DFT results

## (010) NaErCl₄ surface (P2/c, no. 13), 2 Cl termination above Na
r2SCAN+rVV10 results
surface energy: 0.25 J/m²

## trigonal SrMg₂Sb₂(10-11)/hexagonal MoSe₂(0001) interface
r2SCAN+rVV10 results
work of separation: 0.363 J/m²
shortest distance across: 2.81 Å
interface dipole: -0.498 eV

## LiTlPbF4 (P21/m)
r2SCAN meta-GGA results
energy above hull: 63 meV/atom
cohesive energy: 3.90 eV/atom
density: 6.85 g/cm³
formation energy with spin-orbit coupling: -2.397 eV/atom

## CaAuC₂ (Amm2, no. 38)
r2SCAN meta-GGA results
computed band gap: 0.00 eV

## HfSn₂ (Cmcm, no. 63)
r2SCAN meta-GGA results
wavelength (dip in reflectance): 600 nm
reflectance (dip in reflectance): 54 %

## SrIrZn₂Ga (P4/mmm, no. 123)
r2SCAN meta-GGA results
mean Bader basin volume (Sr): 21.0 Å³
mean Bader basin volume (Ir): 26.7 Å³
mean Bader basin volume (Zn): 20.6 Å³
mean Bader basin volume (Ga): 22.1 Å³

## C₉H₇N₃O (C2/c, no. 15)
HSE06 hybrid DFT results
computed band gap: 3.59 eV

## KCdIrCl6 (P312)
r2SCAN+rVV10 results
volume: 27.0 Å³ per atom

## TmMgGa (P-62m)
r2SCAN + spin-orbit coupling results
remark: The undoped crystal's own electrons and holes change the coefficient by 10 μV/K or more up to 10²⁰ per cm³ at 300 K, up to 10²¹ at 600 K and up to 10²¹ at 900 K, and the second set's often at heavier doping and lower temperature too. Those values, of which some even have their sign reversed, hang on the overlap, and on giving electrons and holes the same relaxation time. r2SCAN can close a real gap. In the DFT code and without spin-orbit coupling, HSE06 gives these bands no gap
undoped conductivity over relaxation time (a, 300 K): 46 ×10¹⁸ per Ω m s
undoped conductivity over relaxation time (a, 600 K): 48 ×10¹⁸ per Ω m s
undoped conductivity over relaxation time (a, 900 K): 51 ×10¹⁸ per Ω m s
undoped conductivity over relaxation time (c, 300 K): 110 ×10¹⁸ per Ω m s
undoped conductivity over relaxation time (c, 600 K): 100 ×10¹⁸ per Ω m s
undoped conductivity over relaxation time (c, 900 K): 110 ×10¹⁸ per Ω m s

## Cu16InB15Se32 (I-4)
r2SCANh results
energy of formation: -0.24 eV per atom

## PmCl₃ (P6₃/mmc, no. 194)
r2SCAN+rVV10 results
mean electron mass: 0.82 electron masses

## Ag₃Zn₅Al₃ (P3m1, no. 156)
r2SCAN meta-GGA results
volume: 16.0 Å³ per atom

## NaBeAs (P6₃/mmc, no. 194), temperature: 900, bands: hse06, carriers: holes, doping: 19
r2SCAN's bands fitted to HSE06's (without spin-orbit coupling) results
band gap of the bands used, in HSE06: 1.99 eV

## V₆Cu₃Ag (Amm2, no. 38)
DFT (PBEsol) results
energy of formation: 0.07 eV per atom

## La₅Ni₂Cu₅ (C2/m, no. 12)
r2SCAN meta-GGA results
unscreened plasma energy of free electrons: 2.97 eV
least unscreened plasma energy over polarisations: 2.44 eV
lowest plasmon: 11.30 eV
plasmonic quality −ε1/ε2 at 633 nm: 0.37
sunlight absorbed by an opaque piece: 38 %
daylight through a 10 nm film: 29 %

## Kr (Fm-3m, no. 225), P = 3 GPa
rVV10 results
remark: doubtful
hole mass (harmonic mean over directions): 1.109 m_e